Calculated properties

Q: What does r2SCAN+rVV10 give for Ni2IrTe6 (P-31m)?
A: The L* (CIELAB colour) is 78, the CIELAB red-green coordinate a* is 1, the colour coordinate b* is 1 and the chroma in the CIE L*a*b* colour space is 1.

Task: estimate the r2SCAN result for La2Ni3PdSn4 (P-4m2).
Answer: L* (CIELAB colour) 73, CIELAB red-green coordinate a* 2, colour coordinate b* 6 and chroma in the CIE L*a*b* colour space 7

Task: estimate the r2SCAN result for NbPd₂Au (Pm).
Answer: L* (CIELAB colour) 80, CIELAB red-green coordinate a* 0.00, colour coordinate b* 2 and chroma in the CIE L*a*b* colour space 2

Task: estimate the r2SCAN result for Mg₂Ir₅GaSi₂ (P4/mbm).
Answer: L* (CIELAB colour) 79, CIELAB red-green coordinate a* -2, colour coordinate b* 8 and chroma in the CIE L*a*b* colour space 8

Q: What does r2SCAN give for Sc₂RuCu₂ (I4/mmm)?
A: The L* (CIELAB colour) is 76, the CIELAB red-green coordinate a* is -3, the colour coordinate b* is 7 and the chroma in the CIE L*a*b* colour space is 8.

Task: estimate the r2SCAN result for AgZn7Al4 (P-3m1).
Answer: L* (CIELAB colour) 94, CIELAB red-green coordinate a* 0.00, colour coordinate b* 4 and chroma in the CIE L*a*b* colour space 4

Task: estimate the r2SCAN result for NiAgZn₄ (C2/m).
Answer: L* (CIELAB colour) 80, CIELAB red-green coordinate a* 0.00, colour coordinate b* -2 and chroma in the CIE L*a*b* colour space 2

Q: What does r2SCAN give for YZrTaN₃ (P2₁/m)?
A: The L* (CIELAB colour) is 63, the CIELAB red-green coordinate a* is 1, the colour coordinate b* is 3 and the chroma in the CIE L*a*b* colour space is 3.